Zr2WMoS8 [Pmm2, #25] by r2SCAN+D3(BJ) -> unit-cell volume 240.0 Å³, number of formula units Z 1
LaPtIn [Pnma, #62] by PBE -> unit-cell volume (Z = 4) 291.7 Å³
SrMnO2 [Cmcm, #63] by r2SCAN -> unit-cell volume (Z = 8) 445.8 Å³
Sc6GaS4 [Cmcm, #63] by r2SCAN -> unit-cell volume (44 atoms) 829.4 Å³
ZrTe2 (zirconium ditelluride) [Pa-3, #205] by rev-vdW-DF2 -> unit-cell volume 361.2 Å³, number of atoms in the cell 12, volume per atom 30.10 Å³
Na2CdO2 [C2/c] by r2SCAN+U -> unit-cell volume 298.6 Å³, number of atoms in the cell 20
breithauptite (nickel antimonide) by PBEsol -> unit-cell volume (Z = 2) 67.29 Å³
CsKPb2F6 [Fm-3m, #225] by r2SCAN -> unit-cell volume 890.0 Å³, number of formula units Z 4